DFT-HSE06 run on non-crystalline Al2MgO4, substitutional germanium impurity at the aluminum site (Ge_Al), mean over sites (remark: this method failed its lab check; a learned potential made the glass) finished: effective correlation energy U (charge 0) = -0.96 eV
DFT-HSE06 run on non-crystalline Zr2Al2O7, substitutional niobium impurity at the aluminum site (Nb_Al), mean over sites (remark: this method failed its lab check; a learned potential made the glass) finished: effective correlation energy U (charge +1) = 0.77 eV, effective correlation energy U (charge 0) = 0.57 eV
DFT-HSE06 run on non-crystalline InGaZnO4, substitutional lead impurity at the gallium site (Pb_Ga), mean over sites (remark: this method failed its lab check; a learned potential made the glass) finished: effective correlation energy U (charge 0) = -0.54 eV
DFT-HSE06 run on non-crystalline Ta2O5, titanium at an interstitial site (Ti_i), mean over sites (remark: this method failed its lab check; a learned potential made the glass) finished: effective correlation energy U (charge +3) = 0.95 eV